La2Ni2I [P-6m2] | DFT-LDA | unit cell volume 121.7 Å³ | number of atoms in the cell 5
PbCl2F [I4/mmm] | hybrid DFT (HSE06) | conventional cell volume (Z = 4) 521.3 Å³ | volume per atom 32.58 Å³
GeTiO4 [Cmmm] | DFT (PBE) | unit cell volume 123.3 Å³ | number of atoms in the cell 12
Fe5SbAs3 [Imm2] | DFT (r2SCAN) | unit cell volume (18 atoms) 279.5 Å³
AgSbTe [C2/m] | rev-vdW-DF2 | volume of the unit cell 364.8 Å³ | number of formula units Z 4 | volume per atom 30.40 Å³
PtHfS4 [P-3m1] | r²SCAN+rVV10 | conventional cell volume 123.8 Å³ | number of atoms in the cell 6 | volume per atom 20.63 Å³
HfTaC2 [R-3m] | DFT (PBEsol) | unit cell volume (hexagonal axes) 138.2 Å³ | number of atoms in the cell 12
BaIr2Tl5 [Immm] | DFT (r2SCAN) | unit cell volume 419.8 Å³ | number of formula units Z 2 | volume per atom 26.24 Å³
Sn3C [P63mc] | OFR2 | conventional cell volume (Z = 2) 187.1 Å³
rhombohedral BiFeO3 | r²SCAN+U | cell volume (hexagonal axes, 30 atoms) 375.9 Å³
BaTiTe3 [Pm] | DFT (PBE) | volume of the unit cell 166.7 Å³ | number of atoms in the cell 5
MoB3 [R-3m] | DFT (PBEsol) | unit-cell volume (hexagonal axes) 216.8 Å³ | number of atoms in the cell 24